Simulation summary

Formula, Space group, Theory, Remark, Result
ilmenite-type ZnGeO3, R-3, r²SCAN, -, electronic permittivity 4.01; ionic permittivity 10.1; refractive index 2.00; birefringence 0.042; reflectance below the gap 0.112; electronic polarisability 5.90 Å³ per formula unit
Al₂Ca₃Na₂F₁₄, I2₁3, r²SCAN, -, electronic permittivity 1.98; ionic permittivity 5.05; refractive index 1.41; birefringence 0.000; reflectance below the gap 0.028; electronic polarisability 15.6 Å³ per formula unit
beta-Ni2As2O7, C2/m, HSE, -, electronic permittivity 3.50; refractive index 1.87; birefringence 0.028; reflectance below the gap 0.092; electronic polarisability 13.9 Å³ per formula unit
PdNiO₃, R3̄, HSE, -, electronic permittivity 7.89; refractive index 2.81; birefringence 0.197; reflectance below the gap 0.225; electronic polarisability 8.57 Å³ per formula unit
AgSrSbTe₃, P2₁/m, HSE, -, electronic permittivity 12.3; refractive index 3.50; birefringence 0.644; reflectance below the gap 0.309; electronic polarisability 35.5 Å³ per formula unit
Nb₂CaF₁₂, C2, r2SCAN and r2SCAN+rVV10, -, electronic permittivity 2.26; ionic permittivity 3.57; refractive index 1.50; birefringence 0.007; reflectance below the gap 0.041; electronic polarisability 15.0 Å³ per formula unit
CoCs₃Br₅, I4/mcm, HSE, -, electronic permittivity 2.87; refractive index 1.69; birefringence 0.008; reflectance below the gap 0.066; electronic polarisability 31.1 Å³ per formula unit
ErSeI, Pmmn, r2SCAN and r2SCAN+rVV10, -, electronic permittivity 5.05; ionic permittivity 5.06; refractive index 2.25; birefringence 0.247; reflectance below the gap 0.147; electronic polarisability 14.0 Å³ per formula unit
Ac2O3, P-3m1, r²SCAN, -, electronic permittivity 4.19; ionic permittivity 19.9; refractive index 2.05; birefringence 0.011; reflectance below the gap 0.118; electronic polarisability 11.3 Å³ per formula unit
MnCs₃F₇, P4/mbm, r2SCAN+U and HSE06, -, electronic permittivity 2.34; ionic permittivity 5.58; refractive index 1.53; birefringence 0.016; reflectance below the gap 0.044; electronic polarisability 16.0 Å³ per formula unit
InLa₅Te₈, I4̄, HSE, -, electronic permittivity 11.1; refractive index 3.33; birefringence 0.082; reflectance below the gap 0.290; electronic polarisability 84.2 Å³ per formula unit
NiNb₂O₆ (nickel niobate), Pbcn, "HSE06, on the structure from r2SCAN+U", -, electronic permittivity 4.96
TiSc₂O₅, Pnma, r²SCAN, -, electronic permittivity 4.99; ionic permittivity 26.3; refractive index 2.23; birefringence 0.160; reflectance below the gap 0.146; electronic polarisability 12.1 Å³ per formula unit
CaMg5Bi4, P-3m1, r2SCAN and r2SCAN+rVV10, -, electronic permittivity 12.5; ionic permittivity 10.2; refractive index 3.54; birefringence 0.157; reflectance below the gap 0.313; electronic polarisability 54.3 Å³ per formula unit
WMnF₆, R3̄, r2SCAN+U and HSE06, -, electronic permittivity 2.34; ionic permittivity 3.76; refractive index 1.53; birefringence 0.025; reflectance below the gap 0.044; electronic polarisability 8.47 Å³ per formula unit
gamagarite (Ba₂FeV₂O₉H), -, r2SCAN+U and HSE06, has imaginary modes, electronic permittivity 3.71; refractive index 1.92; birefringence 0.084; reflectance below the gap 0.100; electronic polarisability 23.3 Å³ per formula unit; highest polar longitudinal frequency 3356 cm-1